Calculated properties

Calculations on substitutional zirconium on the yttrium site in strontium yttrate (Fd-3m) with r²SCAN with HSE06 band edges (remark: further charges may be stable) yield a number of unpaired electrons in the +1 charge state of 0.00 and a number of unpaired electrons in the 0 charge state of 1.
With r²SCAN with HSE06 band edges, we obtain for substitutional niobium on the zirconium site in Ba6SrZr(BO3)6 (R-3) (remark: further charges may be stable) a number of unpaired electrons in the +1 charge state of 0.00, a number of unpaired electrons in the 0 charge state of 1 and a number of unpaired electrons in the -1 charge state of 2.
Calculations on substitutional nitrogen on the selenium site in AgMg2InSe4 (I-42m) with r²SCAN+rVV10 with HSE06 band edges (remark: further charges may be stable) yield a number of unpaired electrons in the 0 charge state of 1 and a number of unpaired electrons in the -1 charge state of 0.00.
Calculations on substitutional fluorine on the oxygen site in Bi3InMo2O12 (C2/c) (8f (0.05, 0.29, 0.53)) with r²SCAN with HSE06 band edges (remark: further charges may be stable) yield a number of unpaired electrons in the +1 charge state of 0.00 and a number of unpaired electrons in the 0 charge state of 1.
With r²SCAN with HSE06 band edges, we obtain for substitutional zinc on the gallium site in MgGa4O7 (C2/c) (8f (0.12, 0.44, 0.71)) a number of unpaired electrons in the +1 charge state of 0.00, a number of unpaired electrons in the 0 charge state of 1 and a number of unpaired electrons in the -1 charge state of 0.00.
With r²SCAN+rVV10 with HSE06 band edges, we obtain for substitutional chromium on the arsenic site in As2SO6 (P21212) a number of unpaired electrons in the +2 charge state of 1, a number of unpaired electrons in the +1 charge state of 2, a number of unpaired electrons in the 0 charge state of 3, a number of unpaired electrons in the -1 charge state of 4 and a number of unpaired electrons in the -3 charge state of 2.
Calculations on substitutional fluorine on the oxygen site in lanthanum(III) selenite (Pnma) (Wyckoff 4c, x = 0.16, y = 0.25, z = 0.07) with r²SCAN with HSE06 band edges yield a number of unpaired electrons in the +1 charge state of 0.00, a number of unpaired electrons in the 0 charge state of 1 and a number of unpaired electrons in the -1 charge state of 0.00.
With r²SCAN with HSE06 band edges, we obtain for substitutional zinc on the indium site in cubic indium(III) nitride a number of unpaired electrons in the 0 charge state of 1 and a number of unpaired electrons in the -1 charge state of 0.00.